DFT results

zinc-blende InSb | DFT (PBEsol) | unit-cell volume (8 atoms): 274.3 Å³ | volume per atom: 34.28 Å³
GdRu2 in P63/mmc | PBE+D3 | unit-cell volume (12 atoms): 210.0 Å³ | volume per atom: 17.50 Å³
BaLaIr in R-3m | r2SCAN+rVV10 | unit-cell volume (hexagonal axes, 18 atoms): 679.0 Å³
MgMo₂CN₂ in P6₃/mmc | DFT (r2SCAN) | unit-cell volume: 118.7 Å³ | number of formula units Z: 2 | volume per atom: 9.890 Å³
KHoTi₂O₆ in Pmc2₁ | DFT (r2SCAN) | unit-cell volume: 230.0 Å³ | number of atoms in the cell: 20 | volume per atom: 11.50 Å³
ordered InAs₀.₇₅Sb₀.₂₅ in P3m1 | PET-OMat-S+D3(BJ) (machine-learned potential) | unit-cell volume: 241.6 Å³ | number of atoms in the cell: 8 | volume per atom: 30.20 Å³
V₂Pb in I4/mmm | rSCAN | unit-cell volume (6 atoms): 99.40 Å³
Se in R-3 | PBE+D3(BJ) | unit-cell volume (hexagonal axes, 18 atoms): 446.3 Å³
ThTaMoO6 in Pc | r2SCAN+U+rVV10 | unit-cell volume (18 atoms): 245.9 Å³
CeMn2B6 in Immm | DFT (PBE) | unit-cell volume: 164.0 Å³ | number of atoms in the cell: 18
CoPtAl₅ in Cm | DFT (PBE) | unit-cell volume: 203.2 Å³ | number of atoms in the cell: 14 | volume per atom: 14.51 Å³
TaNbMoMn in F-43m | DFT (PBEsol) | unit-cell volume (Z = 4): 242.4 Å³